Calculations on C12H14N2O2S4 (P2_1/c) with r2SCAN+rVV10 yield a cell volume of 722.8 Å³, a number of formula units Z of 2 and a volume per atom of 10.63 Å³.
With DFT (r2SCAN), we obtain for MgCd2STe2 (Imm2) a cell volume of 369.4 Å³, a number of atoms in the cell of 12 and a volume per atom of 30.79 Å³.
Calculations on FeCoNi (Imm2) with MACE-MPA-0 (machine-learned potential) yield a cell volume of 67.60 Å³ and a number of formula units Z of 2.
With HSE03, we obtain for Sb4S5Te (C2/m) a cell volume of 692.3 Å³ and a number of atoms in the cell of 20.
Calculations on NbW (Pm-3m) with DFT-LDA yield a cell volume (Z = 1) of 32.44 Å³.
With DFT (r2SCAN), we obtain for olivine-type Mg2SiS4 (Pnma) a cell volume (Z = 4) of 560.6 Å³.
With DFT (PBE), we obtain for Cs-I a cell volume of 234.0 Å³, a number of atoms in the cell of 2 and a volume per atom of 117.0 Å³.
With DFT (r2SCAN), we obtain for ScHf4N4 (I4/m) a cell volume of 232.2 Å³ and a number of atoms in the cell of 18.
Calculations on LiCa2CeTe4 (P2/m) with r2SCAN+rVV10 yield a cell volume of 252.8 Å³ and a number of atoms in the cell of 8.
With AM05, we obtain for LaTaO4 (C2/m) a cell volume (Z = 4) of 397.7 Å³.
With DFT (r2SCAN), we obtain for Cs2CoCl4 (Pnma) a cell volume of 935.8 Å³, a number of atoms in the cell of 28 and a volume per atom of 33.42 Å³.
With WC, we obtain for GeSb2Se4 (I-4m2) a cell volume (Z = 2) of 363.9 Å³ and a volume per atom of 25.99 Å³.
With DFT (PBEsol), we obtain for Pb2HfZrO6 (P4/mmm) a cell volume (10 atoms) of 140.8 Å³.
Calculations on BaB2O4 (Pbcn) with r2SCAN+rVV10 yield a cell volume of 386.7 Å³, a number of atoms in the cell of 28 and a volume per atom of 13.81 Å³.
With DFT (r2SCAN), we obtain for Hf2Al3C4 (P6_3/mmc) a cell volume of 211.1 Å³ and a number of formula units Z of 2.
With DFT (PBEsol), we obtain for TiNi3Al6 (Amm2) a cell volume of 270.0 Å³, a number of atoms in the cell of 20 and a volume per atom of 13.50 Å³.
Calculations on LiAg3ZnAl (I4/mmm) with DFT (r2SCAN) yield a cell volume of 372.7 Å³, a number of atoms in the cell of 24 and a volume per atom of 15.53 Å³.
Calculations on SrBePH (P3m1) with PET-OMAD-S (machine-learned potential) yield a cell volume of 58.95 Å³, a number of formula units Z of 1 and a volume per atom of 14.74 Å³.
Calculations on PbZn3SSe3 (Pmm2) with PET-MAD-S 1.6 (machine-learned potential) yield a cell volume (8 atoms) of 201.4 Å³.
With HISS, we obtain for Ba2Cd (C2/m) a cell volume (Z = 2) of 290.3 Å³ and a volume per atom of 48.38 Å³.
Calculations on CoFe2Ni5 (Cmmm) with PET-OMat-S (machine-learned potential) yield a cell volume of 176.0 Å³ and a number of atoms in the cell of 16.
Calculations on BaTaRhO6 (P312) with DFT (r2SCAN) yield a cell volume (Z = 1) of 138.5 Å³.
With DFT (r2SCAN), we obtain for WRh6Sn (P4/mmm) a cell volume of 116.7 Å³, a number of atoms in the cell of 8 and a volume per atom of 14.59 Å³.
With PBE+U, we obtain for Cs4MnNi3F12 (R-3m) a cell volume (hexagonal axes, Z = 3) of 1012 Å³.